r2SCAN meta-GGA run on CrPt2Cu (Pmmm) finished: magnetization M = 0.00 μB/atom
r2SCAN meta-GGA run on Pd8Ge2Si (C2/m, No. 12) finished: width of the hyperbolic region = 0.00 eV, avg. Im ε_inter for λ from 800 to 2500 nm = 25
r²SCAN+rVV10 run on C12H36Cl3CrO6S6 (R-3, No. 148) finished: K/G = 2.24, longitudinal elastic wave velocity (vl) = 3.81 km s⁻¹, transverse wave speed cT = 2.02 km s⁻¹, mean sound velocity vm = 2.25 km s⁻¹, Debye temperature θD = 309 K, minimum lattice thermal conductivity = 0.92 W m-1 K-1
r2SCAN meta-GGA run on CsPrMo2O8 (Pccm, No. 49) (remark: without LO-TO splitting) finished: highest phonon wavenumber at q = 0 (without LO–TO splitting) = 970 cm⁻¹
r²SCAN+SOC run on RbK(BH4)2 (R-3m, No. 166) finished: spin-splitting energy ΔE (VB) = 0.00 meV, spin-splitting coefficient αVB = 0.00 eV Å, energy separation of the spin-split conduction bands = 0.00 meV, coefficient α of the linear-in-k spin splitting in the conduction band = 0.00 eV Å
r²SCAN+rVV10 run on a-Si65N18O9C8 (2.671 g/cc) (remark: a learned potential made the glass; this method failed its lab check; its conductivities tend to be low) finished: vibrational thermal conductivity at 600 K in the Allen–Feldman model = 0.961 W m-1 K-1
HSE06 hybrid DFT run on wurtzite gallium nitride, Mn on the Ga site complexed with Sc on the Ga site (Mn(Ga)–Sc(Ga)) finished: pairing energy (isolated defects minus complex) for Fermi energy at the valence band edge = 0.14 eV, pairing energy (isolated defects minus complex) for Fermi energy at mid-gap = 0.13 eV, pairing energy (isolated defects minus complex) for Fermi energy at the conduction band edge = 0.06 eV, pairing energy (isolated defects minus complex) for neutral defects = 0.13 eV
r2SCAN meta-GGA run on Ca2FePt3Ge4 (P-4m2, No. 115) finished: Vzz(Ca) = 0.90 ×10²¹ V/m², quadrupole asymmetry parameter for calcium = 0.02, size of the Ca NMR quadrupolar coupling CQ = 0.884 MHz, frequency of the uppermost Ca NQR line = 0.190 MHz, quadrupole asymmetry parameter for iron = 0.00
r²SCAN0 run on C-type yttrium oxide, geometry: r2SCAN finished: calculated energy band gap = 6.68 eV; vs expt.: band gap = 5.6 eV (approximate)
r²SCAN+rVV10 shifted to the HSE06 gap run on Fr2Se2O5 (Cm, No. 8) finished: long-wavelength limit of the optical refractive index n∞ = 1.78, clamped-ion dielectric permittivity ε(∞) = 3.17, index of refraction at 589 nm = 1.81, birefringence in the long-wavelength limit = 0.130, birefringence at 589 nm = 0.139, Abbe no. = 36
r²SCAN+U run on MnTiV2O6 (P1, No. 1) finished: size of the Ti NMR quadrupolar coupling CQ = 16.4 MHz, frequency of the uppermost Ti NQR line = 3.51 MHz
WC run on Sb3Te2 (R-3m, No. 166) (remark: doubtful: it relaxed to a cell whose proportions differ from the given one's by over 8%) finished: softest optical mode frequency at q = 0 (negative if unstable) = 56.29 cm⁻¹
HSE06 hybrid DFT run on In2AlNSb2 (P3m1, No. 156), 2 GPa finished: mean density of states in a window of roughly ±0.2 eV centred on EF = 0.115 states/eV per atom
r²SCAN+rVV10 run on P6_3/mcm Zr5Ge3(10-10)/Pm-3m SrTiO3(110) junction (remark: this method failed a lab check: work of separation) finished: ideal work of separation = 2.67 J/m²
r2SCAN meta-GGA run on vanadium monosulfide (P6_3/mmc, No. 194), temperature: 300 finished: four-phonon scattering rate of heat-carrying phonons normalized to their total rate at 300 K (Boltzmann equation, r2SCAN functional) = 5.0 %, phonon mean free path at 50% cumulative lattice thermal conductivity at 300 K (BTE, r2SCAN) = 63.4 nm
r2SCAN meta-GGA run on Ca2MgAg3 (P6_3/mmc, No. 194) finished: 4d-projected electron count per Ag site in the occupied bands = 9.9, normalized first moment of the occupied Ag 4d projected density of states about EF = -4.99 eV
HSE06 hybrid DFT run on TiTaOs4AlSi (P4/mmm, No. 123) finished: calculated energy band gap = 0.12 eV
r2SCAN meta-GGA run on HoPdSn (P-62m, No. 189) finished: plasma frequency ωp = 3.12 eV, rms band velocity at the Fermi level = 4.93 ×10⁵ m/s, resistivity–mean free path product (ρλ) = 25.4 ×10⁻¹⁶ Ω m², smallest principal plasma frequency = 2.64 eV, largest principal plasma frequency = 3.91 eV, best-axis ρλ = 15.9 ×10⁻¹⁶ Ω m²
r2SCAN meta-GGA run on Pd5Bi2 (Cccm, No. 66) finished: absorption cross section per unit volume of a small sphere in water from 400 to 700 nm = 16 μm²/μm³, absorption cross section per unit volume of a small sphere in water from 700 to 1350 nm = 4.2 μm²/μm³
r²SCAN+rVV10 run on Na3Y2UTe6 (C2/m, No. 12) finished: formation energy from the elements = -1.44 eV/atom
TPSS run on V2CN (P-6m2, No. 187) finished: mean density of states in a window of roughly ±0.2 eV centred on EF = 0.564 states/eV per atom, Fermi-surface average of vF = 4.077 10⁵ m/s
r²SCAN+rVV10 run on La3TeS2 (P-3m1, No. 164), (10-12) slab finished: specific surface energy = 0.70 J/m²
r²SCAN+rVV10 run on C10H5BrF6O3S (P-1, No. 2) finished: electron DOS effective mass = 9.3 m_e, electron effective density of states (Nc) at 300 K = 7.1e+20 per cm³, energy separation to the next conduction band = 0.23 eV, mh = 9.6 m_e, density-of-states mass md* for holes = 8.1 m_e, NV (300 K) = 5.7e+20 per cm³
r2SCAN meta-GGA run on OsSbTe (P21/c) finished: hole effective mass mh* at 2° from [100] = 0.93 m_e, effective mass of holes in the b direction = 1.5 m_e, effective mass of holes at 2° to the ab-plane normal = 2.1 m_e
r2SCAN meta-GGA run on KYSiS4 (P2_1, No. 4), (012) slab finished: specific surface energy = 0.29 J/m²
HSE06 hybrid DFT run on Zn7SeTe6 (R3m, No. 160) finished: calculated energy band gap = 1.70 eV
HSE06 hybrid DFT run on ScAu6Zn (C2/m, No. 12), atomic ordering with C2/m symmetry finished: mean density of states in a window of roughly ±0.4 eV centred on EF = 0.339 states/eV per atom
vdW-DF2 run on SrSn4Se2S3 (Imm2) finished: formation energy from the elements = -0.90 eV/atom
r²SCAN+rVV10 run on RbZrP2Se7 (C2, No. 5) finished: orbital-resolved DOS at EF for Zr 4d (eV⁻¹ per Zr atom) = 0.32, orbital-resolved DOS at EF for P 3p (eV⁻¹ per P atom) = 0.019, orbital-resolved DOS at EF for Se 4p (eV⁻¹ per Se atom) = 0.061
DFT-LDA run on MgCdInBi (Pmmm, No. 47), ε_[001] = -2.4%, uniaxial finished: mean atomic volume = 23.9 Å^3/atom
r²SCAN+SOC run on Ag2HgGeTeS3 (Cm, No. 8), electrons as charge carriers (remark: The undoped crystal's own electrons and holes change the coefficient by 10 μV/K or more up to 10¹⁸ per cm³ at 600 K and up to 10¹⁹ at 900 K, and the second set's often at heavier doping and lower temperature too. Those values hang on the gap, and on giving electrons and holes the same relaxation time. r2SCAN usually makes a gap too narrow. HSE06 gives these bands a gap of 0.80 eV) finished: highest power factor normalised by the relaxation time at 300 K = 1.3 ×10¹⁰ W/(m K² s), highest power factor normalised by the relaxation time at 600 K = 5.9 ×10¹⁰ W/(m K² s), highest power factor normalised by the relaxation time at 900 K = 15 ×10¹⁰ W/(m K² s)
r²SCAN+rVV10 with HSE06 band edges run on As2Se2S (C2/m), S vacancy, in the growth that favours it most (remark: further charges may be stable; From another starting structure this defect rearranged the whole cell, so a lower form exists, its energies are upper limits, and its levels may be wrong) finished: E_form at the VBM (q = +2) = -0.10 eV, E_form at the VBM (q = +1) = 0.45 eV, E_form at the VBM (q = 0) = 0.66 eV